Calculations on AlBInP3 (space group #44) with DFT-PBEsol yield a unit cell volume of 222.8 Å³, a number of formula units Z of 2 and a volume per atom of 18.57 Å³.
Calculations on Ag3Sn4 (space group #166) with SevenNet-l3i5 (machine-learned potential) yield a unit cell volume (hexagonal axes) of 522.0 Å³ and a number of atoms in the cell of 21.
Calculations on MnV4W3 (space group #123) with r2SCAN+rVV10 yield a unit cell volume (Z = 1) of 109.4 Å³.
With DFT-r2SCAN, we obtain for La6ScZn2 (space group #12) a unit cell volume of 552.2 Å³ and a number of formula units Z of 2.